3R-MoSe2 by GFN1-xTB (tight binding) (remark: doubtful: it relaxed to a cell whose proportions differ from the given one's by over 8%) → cell volume V (hexagonal axes) 181.5 Å³, number of atoms in the cell 9, volume per atom 20.17 Å³
pyrite-type LiO2 by r²SCAN+D4 → cell volume V (Z = 4) 108.0 Å³
Sr2Zn3 in Immm by PBEsol → cell volume V (Z = 2) 251.9 Å³
InGaAl2O6 in Cm, No. 8 by MACE-MPA-0 (machine-learned potential) → cell volume V 223.2 Å³, number of formula units Z 2
In2Ga3P2As3 in Imm2, No. 44 by optPBE-vdW → cell volume V 502.0 Å³, number of formula units Z 2
KAuTe2 in P4/mbm, No. 127 by PBEsol → cell volume V 260.6 Å³, number of formula units Z 2
Cd4Mg3HgS4Se4 in P3m1, No. 156 by PET-OMat-S (machine-learned potential) → cell volume V 431.2 Å³, number of formula units Z 1
Mg2Si2PSb3 in C2 by HSE06 → cell volume V 438.3 Å³, number of formula units Z 2
Cu2BeSiTe4 in Pc, No. 7 by r²SCAN → cell volume V (Z = 2) 401.1 Å³
Be2Zn4S2Te3Se in C2 by r²SCAN → cell volume V 538.5 Å³, number of formula units Z 2, volume per atom 22.44 Å³
HfPdSi in Pnma, No. 62 by CHGNet 0.3.0 (machine-learned potential) → cell volume V (12 atoms) 195.2 Å³
TaSiC2 in P3m1, No. 156 by PBE → cell volume V (8 atoms) 99.01 Å³, volume per atom 12.38 Å³
V2WO7 in Cm, No. 8 by r²SCAN+U+rVV10 → cell volume V 736.8 Å³, number of formula units Z 6
In2Ga2PAs3 in F-43m, No. 216 by SCAN0 → cell volume V (64 atoms) 1556 Å³
WAlN2 in P3m1, No. 156 by PET-MAD-S 1.6 (machine-learned potential) → cell volume V 151.8 Å³, number of atoms in the cell 16
Ta2Pt2SiGe in Pmn2_1, No. 31 by PBEsol → cell volume V (12 atoms) 183.7 Å³